Calculated properties

- Ca2AgAl3 (P63/mmc): DFT-r2SCAN states at the Fermi level per eV per atom of its element (Ca 3d) 0.31, states at the Fermi level per eV per atom of its element (Ag 4d) 0.057, states at the Fermi level per eV per atom of its element (Al 3p) 0.25
- AlY<sub>4</sub>At<sub>5</sub> (C2/m): r2SCAN+rVV10 states at the Fermi level per eV per atom of its element (Y 4d) 0.88, states at the Fermi level per eV per atom of its element (Al 3p) 0.15, states at the Fermi level per eV per atom of its element (At 6p) 0.041